Simulation summary

[r²SCAN+rVV10] Ba₃Pd₄Sb₄ [#47]: formation energy = -0.94 eV atom⁻¹
[hybrid DFT (HSE06)] GaAl₃ [#65]: formation energy = 0.03 eV atom⁻¹
[DFT-PBEsol] tetragonal Cu₂HgI₄: formation energy = -0.39 eV atom⁻¹
[DFT (r2SCAN)] Ca3PdN [Pmma]: formation energy = -0.69 eV atom⁻¹
[r²SCAN+U] AgCu₂F₆ [#12]: formation energy = -1.68 eV atom⁻¹
[hybrid DFT (HSE06)] Cu₃AsSe₄ [#215] (remark: doubtful: it includes the strain energy of another functional's geometry): formation energy = -0.21 eV atom⁻¹ [experiment: Cu3AsSe4 (I-42m): formation enthalpy = -157.2 kJ/mol (298 K, EMF)]
[OFR2] BaIr2BP [I4mm]: formation energy = -0.75 eV atom⁻¹
[DFT (r2SCAN)] YPd₂Zn [#194]: formation energy = -0.82 eV atom⁻¹
[r²SCAN+rVV10] Fr₅NpO₆ [#12]: formation energy = -2.15 eV atom⁻¹
[MACE-MPA-0 (machine-learned potential)] NiAuSn2 [P-3m1]: formation energy = -0.23 eV atom⁻¹
[TPSS] CaZrTeO₆ [#149]: formation energy = -2.37 eV atom⁻¹
[DFT (r2SCAN)] Cs₄Hg₃Cd₃Te₆S₂ [#5]: formation energy = -0.79 eV atom⁻¹